DFT results

RuNbO4 in I41md
functional: DFT (r2SCAN)
magnetic moment: 1.00 μB/formula unit

I6 Pb2 Sr1 in P-31m, no. 162
functional: r2SCAN+rVV10
magnetic moment: 0.00 μB/formula unit

Ba2YbTaO6 in Fm-3m
functional: DFT (r2SCAN)
magnetic moment: 1.0 μB/formula unit

In1 Na1 Te4 Zn2 in R-3m, no. 166
functional: DFT (r2SCAN)
magnetic moment: 0.00 μB/formula unit

Co2 O7 Rb6 in P2<sub>1</sub>/c, no. 14
functional: DFT (r2SCAN)
magnetic moment: 0.00 μB/formula unit

Cs1 In1 S2 in C2, no. 5
functional: r2SCAN+rVV10
magnetic moment: 0.00 μB/formula unit

Fe4 Si1 Ta1 in P6<sub>3</sub>mc, no. 186
functional: DFT (r2SCAN)
magnetic moment: 8.59 μB/formula unit

RbCrVO3F3 in P21/m
functional: hybrid DFT (HSE06)
remark: the magnetic order is undecided
magnetic moment: 3.00 μB/formula unit

Bi3 La1 O6 in P1, no. 1
functional: r2SCAN+rVV10
magnetic moment: 0.00 μB/formula unit

antiperovskite MgCo<sub>3</sub>C in Pm-3m, no. 221
functional: DFT-PBE
remark: other calculations of this phase find no net moment
magnetic moment: 1.04 μB/formula unit

Ag1 Co2 Se4 in Fd-3m, no. 227
functional: DFT (r2SCAN)
magnetic moment: 0.00 μB/formula unit

Na2 Ni1 O7 P2 in P-1, no. 2
functional: DFT (r2SCAN)
magnetic moment: 0.00 μB/formula unit

pyrochlore Y<sub>2</sub>Pt<sub>2</sub>O<sub>7</sub>
functional: DFT (r2SCAN)
magnetic moment: 0.00 μB/formula unit

Co8 Ga3 Mn4 Si1 in R-3m, no. 166
functional: DFT-PBE
magnetic moment: 17.18 μB/formula unit

Cl2 F2 Ru1 in Cmmm, no. 65
functional: hybrid DFT (HSE06)
remark: not the ground state
magnetic moment: 2.0 μB/formula unit

Be2 F8 K1 V1 in R-3, no. 148
functional: r2SCAN+U
magnetic moment: 2.00 μB/formula unit

C2 Mn1 Pa1 in P4/nmm, no. 129
functional: DFT (r2SCAN)
magnetic moment: 1.82 μB/formula unit

Cu1 Fe1 Sb1 in P4/nmm, no. 129
functional: hybrid DFT (HSE06)
magnetic moment: 2.74 μB/formula unit

NiAs-type MnSb in P63/mmc
functional: optB88-vdW
magnetic moment: 3.11 μB/formula unit

Ag3 Ge1 Pd6 in P2<sub>1</sub>/m, no. 11
functional: DFT (r2SCAN)
magnetic moment: 0.00 μB/formula unit

EuF<sub>2</sub> (europium(II) fluoride) in Fm-3m, no. 225
functional: rev-vdW-DF2
magnetic moment: 7.00 μB/formula unit

Y15CrAu16 in Fm-3m
functional: DFT (r2SCAN)
remark: the magnetic order is undecided
magnetic moment: 3.93 μB/formula unit

LiSrTl in P63/mmc
functional: DFT-PBEsol
magnetic moment: 0.00 μB/formula unit

MnRh in Pm-3m
functional: r2SCAN+rVV10
remark: other calculations of this phase find no net moment
magnetic moment: 4.17 μB/formula unit

Cd4 Mg12 Se15 in I-43m, no. 217
functional: DFT (r2SCAN)
magnetic moment: 0.00 μB/formula unit

Cd16 S7 Se16 Te1 Zn8 in Pm, no. 6
functional: HSEsol
magnetic moment: 0.00 μB/formula unit

TiTa2Fe8Al in R3m
functional: DFT (r2SCAN)
magnetic moment: 14.98 μB/formula unit

Fe2 Ge3 Tm3 in Cmcm, no. 63
functional: DFT-PBEsol
remark: 4f moments left out; the magnetic order is undecided
magnetic moment: 0.00 μB/formula unit

Al1 Cs1 F6 Mg1 in Imma, no. 74
functional: r2SCAN0
magnetic moment: 0.00 μB/formula unit

VS (vanadium monosulfide) in P2/m, no. 10
functional: DFT (r2SCAN)
remark: the magnetic order is undecided
magnetic moment: 0.00 μB/formula unit

Ruddlesden–Popper Cs<sub>2</sub>SnI<sub>2</sub>Cl<sub>2</sub>
functional: HSEsol
magnetic moment: 0.00 μB/formula unit

Hg1 P2 Sn2 Sr1 in P-3m1, no. 164
functional: r2SCAN+rVV10
magnetic moment: 0.00 μB/formula unit